Calculated properties

Calculations on rhombohedral AlB3GaN5 [#160] with SevenNet-l3i5 (machine-learned potential) yield a cell volume (hexagonal axes, 30 atoms) of 238.2 Å³.
Calculations on tetragonal Co2FePd [#99] with PBE yield a cell volume of 49.45 Å³, a number of atoms in the cell of 4 and a volume per atom of 12.36 Å³.
Calculations on RbMg2Sb2 [I4/mmm] with r2SCAN yield a cell volume (Z = 2) of 313.0 Å³.
With LDA, we obtain for wurtzite BP [#186] a cell volume of 45.35 Å³, a number of formula units Z of 2 and a volume per atom of 11.34 Å³.
Calculations on MnP-type GePd [#62] with CHGNet 0.3.0 (machine-learned potential) yield a cell volume (8 atoms) of 134.0 Å³ and a volume per atom of 16.75 Å³.
With r2SCAN, we obtain for orthorhombic AsKMoO6 [#70] a cell volume of 2300 Å³ and a number of atoms in the cell of 144.
With PET-OMAD-S (machine-learned potential), we obtain for trigonal MgS2Te2Zn3 [#156] a cell volume of 195.0 Å³ and a number of atoms in the cell of 8.
With PBEsol, we obtain for orthorhombic HfO5Sc2 [#36] a cell volume (Z = 4) of 422.9 Å³ and a volume per atom of 13.22 Å³.
Calculations on AlIn2Si3C3N3 [P31m] with r2SCAN yield a cell volume (12 atoms) of 141.8 Å³ and a volume per atom of 11.82 Å³.
Calculations on monoclinic In2LaPuTe4 [#10] with r2SCAN+rVV10 yield a cell volume (8 atoms) of 284.1 Å³ and a volume per atom of 35.51 Å³.
Calculations on monoclinic AgI4InRb2 [#10] with SCAN+rVV10 yield a cell volume of 329.7 Å³ and a number of atoms in the cell of 8.
Calculations on monoclinic AlAs3CdGe [#7] with r2SCAN+rVV10 yield a cell volume (Z = 8) of 1158 Å³ and a volume per atom of 24.13 Å³.